First-principles data

## MoPd12Sn3 (space group P4/mmm, #123)
r2SCAN results
EFG Vzz (Mo): -0.91 ×10²¹ V/m²
electric field gradient asymmetry η at the molybdenum nucleus: 0.00
Mo quadrupolar coupling constant CQ (absolute value): 0.484 MHz
max. NQR freq. (Mo): 0.145 MHz

## LiThSb2 (space group P4/nmm, #129)
r²SCAN, from the Fermi surface results
⟨ħω_p⟩: 3.36 eV